Calculated properties

r2SCAN+rVV10 run on LiSrTeBr (space group R-3m) finished: formation enthalpy = -1.84 eV/atom
r2SCAN+U run on MgNiO2 (space group R-3m) finished: Ni 3d orbital occupancy per atom = 8.2, occupied Ni 3d band center relative to the valence band maximum = -2.58 eV, O 2p orbital occupancy per atom = 5.4, occupied O 2p band center relative to the valence band maximum = -2.80 eV
HSE06 with spin–orbit coupling run on ScTaS4 (space group P2/m), free carriers (electrons) finished: Seebeck coefficient S at T = 900 K and doping concentration 1e+18 cm⁻³ = -189 μV K⁻¹, Seebeck coefficient S at T = 900 K and doping concentration 1e+19 cm⁻³ = -436 μV K⁻¹, Seebeck coefficient S at T = 900 K and doping concentration 1e+20 cm⁻³ = -290 μV K⁻¹, Seebeck coefficient S at T = 900 K and doping concentration 1e+21 cm⁻³ = -93 μV K⁻¹
r²SCAN run on Na3PrN (space group P4/nmm) finished: volume per atom = 29.1 Å^3/atom
r2SCAN+U run on Mg2NiO3 (space group P-3m1) finished: average self-force constant of Mg = 189 N/m, average self-force constant of Ni = 207 N/m, average self-force constant of O = 194 N/m
r²SCAN run on Ag2InSnSb2 (space group R3m), -2.25% uniaxial strain along [0001] finished: volume per atom = 25.6 Å^3/atom
r²SCAN run on MgAl2 (space group Fd-3m) finished: interband ε_2 at 3 eV = 7.1, interband ε_2 at 5 eV = 1.8
PBEsol+DMFT run on Ta3Cr5N4 (space group P4mm), Mo at the Cr position (site 5 of 5), 20% Mo finished: largest long-lived d-shell local moment in the paramagnetic state = 2.443 μB, largest instantaneous d-shell moment m_inst = 2.900 μB
vdW-DF-C09 run on Sc5Rh4Cu (space group P4/mmm), +4.5% shear strain between [100] and [001] finished: calculated band gap E_g = 0.00 eV
r²SCAN run on Ru2GaGe (space group Fm-3m) finished: Ru–Ga nearest-neighbor distance = 2.60 Å, Ru–Ge nearest-neighbor distance = 2.60 Å
MACE-MPA-0 (machine-learned potential) run on CaZn2WAs4 (space group I-42m) finished: lowest optical phonon frequency at Γ (imaginary shown as negative) = -27.43 cm⁻¹
HSE06 with spin–orbit coupling run on ZrP2S6 (space group P4_2/m), free carriers (electrons) finished: peak thermoelectric power factor per relaxation time at 900 K = 17 ×10¹⁰ W/(m K² s)
r2SCAN+rVV10 run on TiTe2 (space group R-3m) finished: DOS(E_F) = 0.41 per eV per atom
GGA-PBEsol run on Na2PbGeTe2Se2 (space group Fmm2) finished: volume per atom = 27.1 Å^3/atom
r2SCAN shifted to the HSE06 gap run on La2MoSiO8 (space group P2_1/c) finished: threshold energy for direct absorption of 1 per micrometer = 4.35 eV, calculated energy difference ΔE (absorption onset minus band gap) = 0.19 eV, threshold energy for direct absorption of 10 per micrometer = 5.25 eV, direct absorption coefficient at 589 nm = 0.00 per μm, η_max of an ideal 0.5 μm thick solar cell (direct transitions only) = 0.0 %
r²SCAN run on Fe4NiIr5 (space group C2/m) finished: DOS at the Fermi level (SOC included) = 0.75 per eV per atom, E_coh with spin-orbit coupling = 5.60 eV/atom
r²SCAN run on IrInGa (space group P-62m) finished: DOS(E_F) = 0.36 per eV per atom
r²SCAN run on ScHfCoRu (space group F-43m) finished: CIE L* = 75, CIELAB a* = -3, color parameter b* = 3, CIE 1976 a,b chroma = 4
r2SCAN+rVV10 with HSE06 band edges run on SnS2 (tin disulfide) (space group R-3m), S vacancy, site 6c at 0 0 0.14, in the growth that favours it most (remark: further charges may be stable) finished: E_f(q = +2, E_F = E_VBM) = -1.08 eV, E_f(q = +1, E_F = E_VBM) = 0.23 eV, E_f(q = 0, E_F = E_VBM) = 1.62 eV
r²SCAN run on Sc3As2Te (space group P63/mmc) finished: electron–phonon coupling constant λ = 0.13, percentage of the electron-phonon coupling constant λ from the three lowest branches = 5 %, superconducting critical temperature T_c = 0.00 K, superconducting Tc from anisotropic theory = 0.00 K, renormalized Sommerfeld coefficient γ_0(1 + λ_ep) = 4.7 mJ/(K² mol of formula units), N(E_F) for both spins = 0.29 per eV per atom
AM05 run on Ti3Ag (space group Pm-3n) (remark: doubtful: it includes the strain energy of another functional's geometry) finished: formation enthalpy = -0.03 eV/atom
r²SCAN run on YPdIn5 (space group P4/mmm) finished: hyperbolic bandwidth = 0.00 eV, ⟨ε_2^inter⟩ (800–2500 nm) = 32
r2SCAN+rVV10 run on La4PNSe2 (space group P2/m) finished: elastic stiffness constant C11 = 142 GPa, elastic stiffness constant C12 = 49.3 GPa, elastic stiffness constant C13 = 62.9 GPa, elastic stiffness constant C22 = 139 GPa, elastic stiffness constant C23 = 63.5 GPa, elastic stiffness constant C33 = 133 GPa
GAM run on SrCaPd2Ag2 (space group Imm2) finished: electronic density of states near the Fermi level (within about 0.4 eV) = 0.366 states/eV per atom, CaPdAg–SrPdAg mixing energy (Imma endmembers as reference) = 1.631 meV atom⁻¹
r²SCAN run on Sc4IrIn3 (space group P4/mmm) finished: DOS at the Fermi level (SOC included) = 0.45 per eV per atom
r²SCAN run on CuBSeS (space group Cc), (20-1) surface finished: specific surface energy = 0.32 J m⁻²
r²SCAN run on Cu2MgSiTeSe3 (space group Cm) finished: r2SCAN phonon thermal conductivity in the a direction at 300 K from Boltzmann transport theory = 4.24 W/m·K, lattice thermal cond. κ_latt ∥ b (T = 300 K, r2SCAN, Boltzmann eq.) = 4.77 W/m·K, c-axis phonon thermal conductivity κ_ph at T = 300 K (Boltzmann transport equation, r²SCAN meta-GGA) = 4.11 W/m·K, cutoff MFP giving half of the total lattice thermal conductivity at 300 K by the BTE with the r2SCAN meta-GGA = 143.3 nm, average lattice thermal conductivity κ_L at 300 K without isotope scattering (Boltzmann transport equation, r2SCAN) = 4.44 W/m·K, four-phonon (4ph) share of scattering among the phonons responsible for heat transport at 300 K from the Peierls–Boltzmann equation in r2SCAN = 13.6 %
r²SCAN run on BaSrGa2Si2 (space group P-3m1), (0001) surface, ending in half a plane of Ba over Ga finished: outward shift δz of outer Ba atoms with respect to mid-slab = -0.16 Å
GGA-PBEsol run on Sc4Ni2ZnGa (10-10) surface (space group R-3m), 6.6 Å film finished: calculated band gap E_g = 0.00 eV
r²SCAN run on TaCoB2 (001) surface (space group Pnma), B termination above Ta finished: vacuum work function = 4.81 eV
r²SCAN run on RbLiSO4 (lithium rubidium sulfate) (space group P2_1/c) (remark: without LO-TO splitting) finished: ω_max(Γ) = 1193 cm⁻¹
r²SCAN run on AcIrSbO (space group P4/nmm) finished: maximum ρλ over the transport axes = 293 ×10⁻¹⁶ Ω m²